Q: What does HSE06 give for Bi2MgO3(TeO3) [R3]?
A: The calculated energy gap is 3.54 eV.

Q: What does r²SCAN give for the (11-20) facet of ordered Ga0.4Al0.6P0.2Sb0.8 [R3m] (d_slab = 6.4 Å)?
A: The average nearest-neighbor distance is 2.561 Å, the film thickness measured between the outermost atomic centers is 4.929 Å and the smallest interatomic separation is 2.312 Å.

Q: What does r²SCAN give for Ta2CAs [P63/mmc]?
A: The net magnetization is 0.00 Bohr magnetons per atom.

Task: estimate the r²SCAN+rVV10 result for CaLaIrI [P-3m1].
Answer: D_calc 6.93 g/cm3, signed distance to the hull of all other phases (positive above) 103 meV atom⁻¹, E_coh 4.86 eV per atom and N(EF) 0.21 per eV per atom

Q: What does LDA give for ordered Cs0.75Na0.25I [Pm-3m]?
A: The calculated energy gap is 3.02 eV.

Q: What does PBE give for Li3CuO2(O2)2 [C2/m]?
A: The net magnetization is 0.00 Bohr magnetons per atom.

Q: What does HSE06 give for Tm2Te3 [Fddd] (remark: 4f levels left out)?
A: The calculated energy gap is 1.10 eV.

Q: What does VASP (PBEsol) give for GaSe with 10^19 magnesium dopant atoms per cubic centimetre, synthesized at 650 °C with the anion share set to 1?
A: The log10 of the free hole concentration p in cm⁻³ is 18.68 and the log₁₀ of the charge carried by compensating defects in e per cm³ is 18.29.

Task: estimate the r²SCAN result for Na2CoO3 [C2/m].
Answer: largest site-resolved magnetic moment 0.78 Bohr magnetons, magnetization 0.00 T and ferromagnetic stabilization energy relative to the lowest competing magnetic order -3.1 meV per magnetic atom

Task: estimate the r²SCAN result for ordered Ge0.75Si0.25 [P-4m2] (-1.5% equibiaxial strain in (001)).
Answer: V/N 21.6 Å^3/atom

Q: What does HSE06 give for K3MoH9 [P63/mmc]?
A: The calculated energy gap is 5.35 eV.

Q: What does r²SCAN+U+rVV10 give for TiMoI2Cl4 [C2]?
A: The largest site-resolved magnetic moment is 2.19 Bohr magnetons and the magnetization is 0.00 T.

Task: estimate the r²SCAN, averaged at 300 K result for SrMg4Sb2Te2 [P-3m1].
Answer: average hole effective mass 0.99 m_e

Task: estimate the PET-MAD-S 1.6+D3(BJ) (machine-learned potential) result for ordered Sn0.5Ge0.5S0.5Se1.5 [P3m1] (uniaxial strain ε = +2% along [1-100]).
Answer: energy difference ΔE with respect to the unstrained lattice 2.400 meV atom⁻¹ and uniaxial stress (tension positive) 1.564 GPa

Task: estimate the r²SCAN+U result for BaCo2O4 [C2/m].
Answer: largest site-resolved magnetic moment 2.72 Bohr magnetons, magnetization 0.00 T and ferromagnetic stabilization energy relative to the lowest competing magnetic order -251 meV per magnetic atom

Q: What does PBE give for BiF3 [Fm-3m]?
A: The net magnetization is 0.00 Bohr magnetons per atom.